Calculations on CaN2F2(10-2) surface [C2/m, monoclinic] (NF termination above Ca) with r²SCAN+rVV10 yield a computed surface bandgap E_g of 5.94 eV. With r²SCAN+U, we obtain for cubic double perovskite Sr2CrTaO6(111) surface (a half-occupied layer of Cr termination above SrO3) a computed surface bandgap E_g of 1.70 eV. Calculations on rock-salt BaTe(110) surface [Fm-3m, cubic] (BaTe termination above BaTe) with r²SCAN+rVV10 yield a computed surface bandgap E_g of 1.42 eV. Calculations on AgCu2TaS4(100) surface [P-42m, tetragonal] (a half-occupied layer of Cu termination above 2 S) with DFT-r2SCAN yield a computed surface bandgap E_g of 1.64 eV. With DFT-r2SCAN, we obtain for TeSeO4(150) surface [Cc, monoclinic] (Se termination above O) a computed surface bandgap E_g of 3.29 eV. With r²SCAN+rVV10, we obtain for Nd2TeS2(01-11) surface [P-3m1, trigonal] (S termination above Nd) (remark: 4f levels left out) a computed surface bandgap E_g of 1.86 eV. With r²SCAN+rVV10, we obtain for Gd3CI3(10-1) surface [P21/m, monoclinic] (2 I termination above Gd) a computed surface bandgap E_g of 0.20 eV. Calculations on ZrMo2O8(0001) surface [P-31c, trigonal] (3 O termination above 3 Mo) with r²SCAN+rVV10 yield a computed surface bandgap E_g of 3.49 eV. With r²SCAN+rVV10, we obtain for the (10-12) surface of CdTe [P6422] (ending in CdTe over CdTe and CdTe) a computed surface bandgap E_g of 0.64 eV. Calculations on Ba3InSe4Cl(110) surface [I4/mcm, tetragonal] (a half-occupied layer of Ba2Cl2 termination above 2 Se) with r²SCAN+rVV10 yield a computed surface bandgap E_g of 2.81 eV. With r²SCAN+rVV10, we obtain for the (001) surface of Na2Ir(OH)6 [P-1] (ending in OH over Na) a computed surface bandgap E_g of 0.22 eV. With r²SCAN+U, we obtain for the (0001) surface of InGaVF6 [P312] (ending in half a plane of In over 3 F) a computed surface bandgap E_g of 2.22 eV. Calculations on C13H14Cl2N2Zn(001) surface [P21/m, monoclinic] (Cl termination above 2 H) with r²SCAN+rVV10 yield a computed surface bandgap E_g of 3.61 eV.